DFT results

r2SCAN+rVV10 run on Pmc21 AlInN2(010) [wurtzite (10-10)] on F-43m GaN(111)A finished: work of interfacial separation = 2.86 J/m^2, shortest interatomic distance across the interface = 1.94 Å, interface dipole Δ = 0.65 eV
r2SCAN+rVV10 run on YF3(101) (Pnma)/BiI3(0001) (R-3) junction finished: work of interfacial separation = 0.198 J/m^2, shortest interatomic distance across the interface = 3.09 Å, interface dipole Δ = 0.0628 eV